Simulation summary

We ran DFT (r2SCAN) on CoNbHf<sub>2</sub> [P4/mmm] and found that its Nb quadrupolar coupling magnitude is 3.25 MHz, its highest zero-field quadrupole resonance frequency of the Nb nuclei is 0.541 MHz, its electric field gradient V<sub>zz</sub> at Co is -1.36 ×10²¹ V/m², its asymmetry parameter η of the Co EFG tensor is 0.00, its Co quadrupolar coupling magnitude is 13.8 MHz and its highest zero-field quadrupole resonance frequency of the Co nuclei is 2.96 MHz.

When C<sub>7</sub>H<sub>5</sub>F<sub>2</sub>NO [P2<sub>1</sub>] is calculated with r²SCAN+rVV10, the N quadrupolar coupling magnitude is 3.62 MHz and the highest zero-field quadrupole resonance frequency of the N nuclei is 3.17 MHz.

We ran DFT (r2SCAN) on YbZrAs2 [R-3m] and found that its As quadrupolar coupling magnitude is 5.21 MHz and its highest zero-field quadrupole resonance frequency of the As nuclei is 2.60 MHz.

When GaLa<sub>2</sub>Ca [Cmcm] is calculated with DFT (r2SCAN), the La quadrupolar coupling magnitude is 31.1 MHz, the highest zero-field quadrupole resonance frequency of the La nuclei is 6.61 MHz, the electric field gradient V<sub>zz</sub> at Ga is 5.18 ×10²¹ V/m², the asymmetry parameter η of the Ga EFG tensor is 0.94, the Ga quadrupolar coupling magnitude is 21.4 MHz and the highest zero-field quadrupole resonance frequency of the Ga nuclei is 12.2 MHz.

We ran DFT (r2SCAN) on SnMn<sub>4</sub>Ti [F-43m] and found that its Mn quadrupolar coupling magnitude is 40.9 MHz, its highest zero-field quadrupole resonance frequency of the Mn nuclei is 11.7 MHz, its electric field gradient V<sub>zz</sub> at Sn is -1.90 ×10²¹ V/m² and its asymmetry parameter η of the Sn EFG tensor is 0.00.

When AcSeS [P21/c] is calculated with r²SCAN+rVV10, the S quadrupolar coupling magnitude is 4.86 MHz and the highest zero-field quadrupole resonance frequency of the S nuclei is 2.61 MHz.

When CrMnGeF<sub>6</sub> [Cc] is calculated with r²SCAN+U, the Cr quadrupolar coupling magnitude is 4.56 MHz, the highest zero-field quadrupole resonance frequency of the Cr nuclei is 2.32 MHz, the electric field gradient V<sub>zz</sub> at Ge is -15.8 ×10²¹ V/m², the asymmetry parameter η of the Ge EFG tensor is 0.12, the Ge quadrupolar coupling magnitude is 74.9 MHz and the highest zero-field quadrupole resonance frequency of the Ge nuclei is 12.5 MHz.

We ran DFT (r2SCAN) on Li3CaCuN2 [Imma] and found that its Cu quadrupolar coupling magnitude is 57.3 MHz and its highest zero-field quadrupole resonance frequency of the Cu nuclei is 28.7 MHz.

We ran DFT (r2SCAN) on Sr2GdTaO6 [C2/m] and found that its Gd quadrupolar coupling magnitude is 226 MHz, its highest zero-field quadrupole resonance frequency of the Gd nuclei is 114 MHz, its electric field gradient V<sub>zz</sub> at Ta is -3.92 ×10²¹ V/m², its asymmetry parameter η of the Ta EFG tensor is 0.52, its Ta quadrupolar coupling magnitude is 300 MHz and its highest zero-field quadrupole resonance frequency of the Ta nuclei is 62.5 MHz.

When C<sub>10</sub>H<sub>16</sub>N<sub>10</sub>S<sub>2</sub>Zn [C2/c] is calculated with r²SCAN+rVV10, the S quadrupolar coupling magnitude is 33.9 MHz and the highest zero-field quadrupole resonance frequency of the S nuclei is 16.9 MHz.

When AlCo<sub>2</sub>Si<sub>2</sub> [P-3m1] is calculated with DFT (r2SCAN), the Al quadrupolar coupling magnitude is 14.8 MHz, the highest zero-field quadrupole resonance frequency of the Al nuclei is 4.43 MHz, the electric field gradient V<sub>zz</sub> at Si is -4.29 ×10²¹ V/m² and the asymmetry parameter η of the Si EFG tensor is 0.00.

When CrMgO<sub>3</sub> [Pnma] is calculated with r²SCAN+U, the Cr quadrupolar coupling magnitude is 22.0 MHz and the highest zero-field quadrupole resonance frequency of the Cr nuclei is 12.4 MHz.